{"formula": "TlCrAsO6", "sg": "C2", "xc": "DFT (r2SCAN)", "magnetic moment [μB per formula unit]": 2.00}